DFT results

crystal & space group & case & functional & ratio of the best axis's peak power factor with electrons at 300 K by AMSET to the worst axis's at that doping & peak figure of merit with electrons at 300 K for an assumed lattice & electrons' deformation potential [eV] & electronic permittivity, as AMSET was given it & static permittivity, as AMSET was given it & polar phonon's effective energy [meV] \\
\hline
cubic Zn$_{26}$SnO$_{27}$ & #216 & temperature: 300, carriers: electrons, doping: 19 & r2SCAN & 1.0 & 0.56 & 3.7 & 6.9 & 12.8 & 45 \\